Computed values

Ag2BeGeSe4 (I-4)
functional: DFT (r2SCAN)
refractive indices for light polarised (across c): 2.846
refractive indices for light polarised (along c): 2.812

BaZrSe2S (P4/mmm)
functional: r²SCAN+rVV10
quadrupole coupling size (Zr): 25.2 MHz
highest NQR line (Zr): 7.55 MHz
field gradient Vzz (Se): -3.16 ×10²¹ V/m²
field gradient's asymmetry (Se): 0.66
field gradient Vzz (S): -0.37 ×10²¹ V/m²
field gradient's asymmetry (S): 0.00

CsCr(PO4)2 (C2/m)
functional: hybrid DFT (HSE06)
sizes of the largest moments within atomic spheres (Cr): 1.31 μB

SrMg2Sb2 (P-3m1), Pr-on-Sr substitution (Pr_Sr), growth conditions giving the lowest defect formation energy
functional: r²SCAN+rVV10 with HSE06 band edges
formation energy with Fermi level at valence band top (charge +1): -0.94 eV
formation energy with Fermi level at valence band top (charge 0): 0.37 eV

VPd15In4 (P4/mmm)
functional: DFT (r2SCAN)
mean Bader basin volume (V): 10.0 Å³
mean Bader basin volume (Pd): 16.3 Å³
mean Bader basin volume (In): 14.6 Å³

Ba3SiBr2 (C2/m)
functional: hybrid DFT (HSE06)
theoretical least direct gap: 0.66 eV
theoretical band gap with spin-orbit coupling: 0.51 eV

In2VCl2F2 (C2/m)
functional: r²SCAN+U+rVV10
field gradient Vzz (F): 2.37 ×10²¹ V/m²
field gradient's asymmetry (F): 0.63

Pnma IrGe(011) on P3221 SiO2(10-10)
functional: r²SCAN+rVV10 with HSE06 band edges
remark: this method failed a lab check: a barrier's change between two metals on one substrate
electron barrier: 4.39 eV
hole barrier: 3.47 eV

Na3Ca3InP4 (P6_3mc)
functional: DFT (r2SCAN)
mean Bader basin volume (Na): 10.8 Å³
mean Bader basin volume (Ca): 15.1 Å³
mean Bader basin volume (In): 19.2 Å³
mean Bader basin volume (P): 42.9 Å³

CaV2O5 (Pmmn)
functional: r²SCAN+U
elastic constant (C44): 39.8 GPa
elastic constant (C55): 47.1 GPa
elastic constant (C66): 90.2 GPa

Cu(100) on CsPbF3(100)
functional: r²SCAN+rVV10 with HSE06 band edges
remark: this method failed a lab check: a barrier's change between two metals on one substrate
hole barrier: 0.96 eV

dipotassium tetrachlorocobaltate (P2_1/c)
functional: r²SCAN+U+rVV10
remark: without LO-TO splitting
highest zone-center phonon frequency: 324 cm-1

Zr5TaGe4 (P4/m)
functional: DFT (r2SCAN)
nearest neighbours (Ge–Ge): 2.59 Å
nearest neighbours (Zr–Ge): 2.74 Å
nearest neighbours (Ta–Ge): 2.77 Å

ZrFeAs (I4/mmm)
functional: DFT (r2SCAN)
interband ε2 (0.5 eV): 49
interband ε2 (0.75 eV): 32
interband ε2 (1 eV): 25
interband ε2 (1.25 eV): 24
interband ε2 (1.5 eV): 24
interband ε2 (2 eV): 22

Ti3AuN (Pm-3m), (001)-plane biaxial strain: +1%
functional: HISS
mean in-plane stress, positive in tension: -0.122 GPa

TlCO2H (Pnna), (001) surface, 11.7 Å film
functional: WC
remark: doubtful: it includes the strain energy of another functional's geometry
surface energy: 0.22 J/m2

Mg4Zn2S3Se3 (P3m1)
functional: DFT (r2SCAN)
lowest optical phonon at the zone centre (negative if imaginary): 31.72 cm⁻¹
mean electronic relative permittivity: 4.590
long-wavelength refractive index (mean over directions): 2.142

ScRhGa (P-62m)
functional: DFT (r2SCAN)
states at the Fermi level: 0.59 per eV per atom

Sr2In3Sn2 (C2/m)
functional: DFT (r2SCAN)
resistivity times mean free path along worst axis: 25.9 ×10⁻¹⁶ Ω m²

CsLaCdTe3 (Cmcm)
functional: r²SCAN+rVV10
hole mass (along a): 0.30 m_e
hole mass (along b): 1.9 m_e
hole mass (along c): 3.1 m_e

PbZrF6 (Cmme), (110) surface, 6.2 Å film
functional: hybrid DFT (HSE06)
theoretical smallest direct gap: 7.046 eV

BaAu6Ge2 (P4/mmm)
functional: DFT (r2SCAN)
elastic constant (C11): 122 GPa
elastic constant (C12): 40.4 GPa
elastic constant (C13): 73.4 GPa
elastic constant (C33): 110 GPa
elastic constant (C44): 35.0 GPa
elastic constant (C66): 10.3 GPa

RhSbS (P213), (110) surface, ending in S over Rh
functional: DFT (r2SCAN)
filled surface states above valence top: 0.13 eV
empty surface states below conduction bottom: 0.49 eV
tensile surface stress averaged over directions: 1.2 N/m

CoIr5 (Cmmm)
functional: DFT (r2SCAN)
mean Bader basin volume (Co): 9.4 Å³
mean Bader basin volume (Ir): 14.6 Å³